Simulation summary

MS2 gives hcp elemental ruthenium (space group P6₃/mmc, no. 194) a volume of the conventional unit cell (2 atoms) of 26.90 Å³ and a volume per atom of 13.45 Å³.

HSEsol gives TaMo₅ (space group Cmmm, no. 65) a unit cell volume (12 atoms) of 185.9 Å³ and a volume per atom of 15.49 Å³.

r²SCAN predicts that Zn₂SnGeN₄ (space group Pc, no. 7) has a conventional cell volume of 198.0 Å³ and a number of formula units Z of 2.

r²SCAN gives Ca₂N₂H (space group C2/c, no. 15) a unit cell volume (Z = 4) of 295.7 Å³.

GGA-PBEsol predicts that HfSiCSn (space group Pmm2, no. 25) has a unit cell volume (4 atoms) of 71.86 Å³.

vdW-DF2 predicts that KTlHg2Sb2 (space group P-3m1) has a unit-cell volume (Z = 1) of 227.3 Å³ and a volume per atom of 37.88 Å³.

r²SCAN gives Pt₅Au (space group Pmmn, no. 59) a unit cell volume of 187.8 Å³ and a number of atoms in the cell of 12.

r²SCAN predicts that calcium iron arsenide (space group I4/mmm, no. 139) has a cell volume V of 185.8 Å³ and a number of atoms in the cell of 10.

PET-MAD-S 1.6 (machine-learned potential) gives Cs₂CuInI₆ (space group Fm3̄m, no. 225) a unit cell volume (Z = 4) of 1580 Å³ and a volume per atom of 39.50 Å³.

rVV10 predicts that NbMoS₄ (space group P6̄m2, no. 187) has a unit-cell volume of 114.1 Å³ and a number of formula units Z of 1.

r2SCAN+rVV10 gives TlCu₂Br₂Cl (space group Cmcm, no. 63) a cell volume of 598.8 Å³ and a number of atoms in the cell of 24.

GGA-PBEsol predicts that BaIn₂O₄ (space group P6₃22, no. 182) has a conventional cell volume of 265.0 Å³, a number of formula units Z of 2 and a volume per atom of 18.93 Å³.

r²SCAN predicts that Li₂Sc₃Zr₅N₉ (space group P2/m, no. 10) has a conventional cell volume of 432.1 Å³, a number of atoms in the cell of 38 and a volume per atom of 11.37 Å³.

rigid-ion Morse (force field) predicts that Ba₂SrTi₃O₉ (space group P4mm, no. 99) (remark: doubtful) has a unit cell volume (Z = 1) of 188.6 Å³ and a volume per atom of 12.58 Å³.

LDA predicts that Co₄RuWSi₄ (space group Cmmm, no. 65) has a conventional cell volume (20 atoms) of 237.4 Å³.

r²SCAN gives RhZnGa₂ (space group P4₂/mnm, no. 136) a unit cell volume (Z = 4) of 275.4 Å³.

HSEsol predicts that CuNi₇S₁₆ (space group P1̄, no. 2) has a volume of the conventional unit cell (Z = 1) of 364.1 Å³.

PET-OMat-S+D3(BJ) (machine-learned potential) gives Bi₂OS₂ (space group P4/nmm, no. 129) a unit-cell volume (Z = 2) of 216.2 Å³.

r²SCAN gives Ca₂LaAsO₆ (space group P2₁/c, no. 14) a cell volume V of 260.5 Å³ and a number of formula units Z of 2.

r²SCAN predicts that LiScSe₂ (space group Imma, no. 74) has a volume of the conventional unit cell (16 atoms) of 327.7 Å³ and a volume per atom of 20.48 Å³.

r2SCAN+D3(BJ) gives NiNO₂F₆ (space group Cmmm, no. 65) a volume of the conventional unit cell (20 atoms) of 225.2 Å³.

GGA-PBEsol gives WTa₃ (space group P4/mmm, no. 123) a unit cell volume of 68.19 Å³, a number of formula units Z of 1 and a volume per atom of 17.05 Å³.

GGA-PBEsol predicts that Ta2Mo3 (space group C2/m) has a unit cell volume (Z = 2) of 161.6 Å³.

r2SCAN+rVV10 gives ordered Sn₀.₇₅Ge₀.₂₅Te (space group I4/mmm, no. 139) a cell volume (16 atoms) of 471.4 Å³.

HSE gives La₂MnCoSi₆ (space group Amm2, no. 38) a volume of the conventional unit cell (20 atoms) of 336.6 Å³ and a volume per atom of 16.83 Å³.

MACE-MPA-0 (machine-learned potential) predicts that Sr2ZrTiO6 (space group P4mm) has a unit cell volume of 136.9 Å³ and a number of formula units Z of 1.

HSE gives Hf₂ZnNi₃Al₂ (space group P4̄m2, no. 115) a conventional cell volume (8 atoms) of 115.1 Å³.

GGA-PBEsol gives MgCdTe2 (space group I-42d) a unit-cell volume of 540.0 Å³ and a number of formula units Z of 4.

r2SCAN+rVV10 predicts that CuBi₃ (space group Pnma, no. 62) has a volume of the conventional unit cell (16 atoms) of 446.1 Å³ and a volume per atom of 27.88 Å³.

r2SCAN+rVV10 gives SnGeF4 (space group P212121) a conventional cell volume of 399.4 Å³ and a number of formula units Z of 4.

r²SCAN predicts that BaHg₈ (space group I4/mmm, no. 139) has a unit-cell volume (Z = 2) of 508.5 Å³.

GGA-PBE gives InBiS₂ (space group P6̄m2, no. 187) a unit cell volume of 122.3 Å³ and a number of atoms in the cell of 4.